{"formula": "BaCa3F8", "sg": "Pm-3m", "xc": "r2SCAN", "bulk modulus [GPa]": 80}
{"formula": "AlInWO6", "sg": "P312", "xc": "PBEsol", "bulk modulus [GPa]": 229}
{"formula": "V2ReCo", "sg": "P4/mmm", "xc": "r2SCAN", "bulk modulus [GPa]": 252}
{"formula": "Li5ReN4", "sg": "Pmmn", "xc": "r2SCAN", "bulk modulus [GPa]": 76}
{"formula": "CuNiVO4", "sg": "Imma", "xc": "r2SCAN+rVV10", "bulk modulus [GPa]": 181}
{"formula": "Mg3Zn8Ga", "sg": "R3m", "xc": "r2SCAN", "bulk modulus [GPa]": 73}
{"formula": "Y3Rh2PtIn3", "sg": "P-62m", "xc": "r2SCAN", "bulk modulus [GPa]": 108}
{"formula": "PtRhTe3", "sg": "R-3m", "xc": "r2SCAN+rVV10", "bulk modulus [GPa]": 63}